Calculated properties

Q: What does DFT-r2SCAN give for orthorhombic Cu₅Pd₂Si (Pbam, orthorhombic)?
A: The average QTAIM atomic volume of Pd is 15.7 Å³, the average QTAIM atomic volume of Cu is 11.4 Å³ and the average QTAIM atomic volume of Si is 11.4 Å³.

Task: estimate the r2SCAN+rVV10 result for triclinic As₂O₁₁Te₃ (P1̄, triclinic) (300 K).
Answer: a-axis lattice thermal conductivity 4.7 W/m-K, κ_L,b 2.5 W/m-K and κ_ph ∥ c 3.2 W/m-K

Task: estimate the DFT-r2SCAN result for tetragonal Al₃Ba₂Ga₄Zn (P4̄m2, tetragonal).
Answer: unscreened plasma frequency 3.9 eV, root-mean-square Fermi velocity 0.69 ×10⁶ m/s, spin-summed density of states at the Fermi energy 0.27 per eV per atom, electron-phonon coupling strength 0.38, electron–phonon transport coupling constant λ_tr 0.38 and median phonon energy weighted by α_tr²F(ω)/ω 14 meV

Q: What does r2SCAN+D3(BJ)-ATM give for NaBiZr2O6 (R3)?
A: The volume is 14 Å³/atom.

Q: What does HSE06+D3 give for an atomically thin sheet of rhombohedral Se₂Te (R3̄m, rhombohedral) (thickness of 3 layers)?
A: The cleaving energy is 0.2 J m⁻².

Task: estimate the DFT-r2SCAN result for tetragonal GaPd₈ (I4/mmm, tetragonal).
Answer: spectral reflectance R(λ) at 450 nm 61 %, spectral reflectance R(λ) at 550 nm 66 %, spectral reflectance R(λ) at 633 nm 70 % and spectral reflectance R(λ) at 650 nm 70 %

Task: estimate the DFT-r2SCAN result for Mg12InGa3 (P4/mmm).
Answer: E_f -0.1 eV/atom

Task: estimate the MACE-MPA-0 (machine-learned potential) result for trigonal MgS₃Te₃Zn₅ (P3m1, trigonal).
Answer: B_0 44 GPa

Q: What does r2SCAN+rVV10 give for In3Al2Sb3As2 (Cm)?
A: The computed lowest direct bandgap is 0.514 eV.

Q: What does DFT-PBEsol give for orthorhombic Cd₂HgSe₄Zn (Imm2, orthorhombic)?
A: The relative energy vs. Amm2 ordering is -1.673 meV atom⁻¹.

Q: What does r2SCAN with HSE06 band edges give for a potassium-on-carbon substitution in 4H-CSi (2b site (1/3, 2/3, 0.44), under the growth conditions most favorable for the defect) (remark: further charges may be stable)?
A: The E_f(q = -3, E_F = E_VBM) is 21.46 eV.

Q: What does r2SCAN+U give for triclinic As₆Fe₇O₂₄ (P1̄, triclinic)?
A: The energy above the hull (EAH) is 0.0 meV atom⁻¹ and the density is 4.48 g/cm^3.